Simulation summary

With HSE06+SOC, we obtain for the In₀.₀₆₂₅Ga₀.₉₃₇₅N/In₀.₂₅Al₀.₅Ga₀.₂₅N heterojunction, (10−10) orientation, at the in-plane lattice constant of ZnO a calculated first layer's gap of 2.889 eV and a calculated second layer's gap of 2.984 eV.